DFT results

[r²SCAN] Ba₂SnOF₆ in Cc, no. 9 (remark: signs depend on the cell's orientation): r13 = -0.40 pm/V, r42 = 0.28 pm/V, r53 = 0.25 pm/V, r11 = -0.05 pm/V
[r2SCAN and r2SCAN+rVV10] PtOF₂ in Pca2₁, no. 29 (remark: signs depend on the cell's orientation): r13 = 3.17 pm/V, r51 = 2.19 pm/V, r23 = -1.61 pm/V, r33 = 1.04 pm/V, r42 = -0.92 pm/V
[r²SCAN] NaGaSiO₄ in P6₃, no. 173 (remark: signs depend on the cell's orientation): r33 = -0.79 pm/V, r13 = 0.19 pm/V, r41 = -0.11 pm/V, r51 = 0.07 pm/V
[r²SCAN] 24R-SiC (remark: signs depend on the cell's orientation): r13 = 0.28 pm/V, r51 = 0.27 pm/V, r22 = 0.10 pm/V
[r2SCAN and r2SCAN+rVV10] ZnIn₂Se₃S in P1, no. 1 (remark: signs depend on the cell's orientation): r63 = -4.01 pm/V, r52 = -3.49 pm/V, r41 = -3.46 pm/V, r53 = 0.50 pm/V, r31 = 0.34 pm/V, r13 = 0.27 pm/V